First-principles data

cubic Bi13O20 [I23, #197] by r2SCAN, with HSE06's ε∞ → width of the negative-permittivity region between 30 and 330 cm⁻¹ 131 cm^-1